DFT results

DFT (r2SCAN) gives Ca2GaNi3 in P63/mmc a unscreened plasma energy of free electrons of 3.62 eV, a least unscreened plasma energy over polarisations of 2.64 eV, a lowest plasmon of 11.53 eV, a plasmonic quality −ε1/ε2 at 633 nm of 0.55, a sunlight absorbed by an opaque piece of 38 % and a daylight through a 10 nm film of 33 %.
DFT (r2SCAN) predicts that MgMnGa2 in P4/mmm has a unscreened plasma energy of free electrons of 5.40 eV, a least unscreened plasma energy over polarisations of 4.32 eV, a lowest plasmon of 14.36 eV, a plasmonic quality −ε1/ε2 at 633 nm of 0.27, a sunlight absorbed by an opaque piece of 33 % and a daylight through a 10 nm film of 17 %.
DFT (r2SCAN) predicts that PdSnSr in P-62m has a unscreened plasma energy of free electrons of 3.84 eV, a least unscreened plasma energy over polarisations of 3.41 eV, a lowest plasmon of 12.04 eV, a plasmonic quality −ε1/ε2 at 633 nm of 0.13, a sunlight absorbed by an opaque piece of 45 % and a daylight through a 10 nm film of 34 %.
DFT (r2SCAN) gives CoPt4 in I4/mmm a unscreened plasma energy of free electrons of 7.07 eV, a least unscreened plasma energy over polarisations of 5.48 eV, a plasmonic quality −ε1/ε2 at 633 nm of 0.79, a sunlight absorbed by an opaque piece of 24 %, a daylight through a 10 nm film of 18 % and a width of hyperbolic range of 0.00 eV.